DFT results

Calculations on Zn$_{2}$GeTe$_{4}$ in I-4 with HSEsol yield a unit cell volume of 407.7 Å³ and a number of formula units Z of 2.
Calculations on Lu2CuMnO5 in Pmn21 with r²SCAN yield a unit cell volume (18 atoms) of 234.7 Å³.
With PET-MAD-S 1.6 (machine-learned potential), we obtain for AgZn$_{4}$ in Immm a unit cell volume (Z = 2) of 148.9 Å³.
With r²SCAN, we obtain for Cu$_{4}$GaTi$_{3}$Ru$_{4}$O$_{24}$ in Immm a unit cell volume of 732.2 Å³ and a number of atoms in the cell of 72.
Calculations on V$_{2}$Mo$_{2}$O$_{11}$ in C2/m with r2SCAN+U yield a unit cell volume (30 atoms) of 405.0 Å³ and a volume per atom of 13.50 Å³.
Calculations on K$_{2}$ScCuI$_{6}$ in Fm-3m with GGA-PBEsol yield a unit cell volume of 1443 Å³, a number of formula units Z of 4 and a volume per atom of 36.07 Å³.
With PET-OMat-S (machine-learned potential), we obtain for VIrGe in F-43m a unit cell volume (12 atoms) of 199.6 Å³.
Calculations on Ca4N2HBr in R-3m with r²SCAN yield a unit cell volume (hexagonal axes) of 435.4 Å³, a number of formula units Z of 3 and a volume per atom of 18.14 Å³.
Calculations on Mn$_{2}$TiSnO$_{6}$ in R3 with r2SCAN+U yield a unit cell volume (hexagonal axes, Z = 3) of 337.5 Å³.
Calculations on Cs$_{7}$TlNi$_{8}$Cr$_{12}$O$_{48}$ in R3 with r2SCAN+U yield a unit cell volume (hexagonal axes) of 3372 Å³ and a number of formula units Z of 3.
With r²SCAN, we obtain for tetragonal Ge2 Pr1 Ru2 in I4/mmm a unit cell volume (10 atoms) of 184.8 Å³.
Calculations on MnGa$_{2}$O$_{4}$ in P-3m1 with rVV10 (remark: not the ground state) yield a unit cell volume (Z = 1) of 83.72 Å³.
With r²SCAN, we obtain for La$_{2}$RhIn$_{3}$ in Pmm2 a unit cell volume (Z = 1) of 161.6 Å³ and a volume per atom of 26.94 Å³.
Calculations on CaMo2O4 in I41/amd with HSE06 yield a unit cell volume (Z = 4) of 340.2 Å³ and a volume per atom of 12.15 Å³.
With PET-OMAD-S (machine-learned potential), we obtain for Ta$_{2}$PSbS$_{2}$ in Cm a unit cell volume of 223.7 Å³, a number of formula units Z of 2 and a volume per atom of 18.64 Å³.
With MACE-MPA-0 (machine-learned potential), we obtain for FePt4Pd3 in I4/mmm a unit cell volume of 242.3 Å³, a number of atoms in the cell of 16 and a volume per atom of 15.14 Å³.
With r²SCAN, we obtain for MnRh2Cd4 in P4/mmm a unit cell volume of 129.9 Å³, a number of atoms in the cell of 7 and a volume per atom of 18.56 Å³.
With GGA-PBEsol, we obtain for Ba$_{2}$AgIn$_{7}$ in P-4m2 a unit cell volume of 282.2 Å³ and a number of formula units Z of 1.
Calculations on P$_{4}$Se$_{3}$S in Cmc2$_{1}$ with r2SCAN+D4 yield a unit cell volume of 906.6 Å³, a number of formula units Z of 4 and a volume per atom of 28.33 Å³.
With GGA-PBEsol, we obtain for SrNiS$_{3}$ in P6$_{3}$/mmc a unit cell volume of 192.2 Å³, a number of atoms in the cell of 10 and a volume per atom of 19.22 Å³.
Calculations on Sc$_{4}$RhPd$_{2}$Au in R-3m with r²SCAN yield a unit cell volume (hexagonal axes) of 430.9 Å³ and a number of atoms in the cell of 24.
Calculations on NaCu$_{2}$SbCl$_{6}$ in R-3 with r2SCAN+rVV10 yield a unit cell volume (hexagonal axes, Z = 3) of 712.2 Å³.
Calculations on YPtSn$_{2}$ in P4/mmm with GGA-PBEsol yield a unit cell volume of 84.82 Å³ and a number of formula units Z of 1.
With r²SCAN, we obtain for Zr$_{3}$NbMo$_{2}$N$_{6}$ in Cm a unit cell volume (24 atoms) of 275.8 Å³.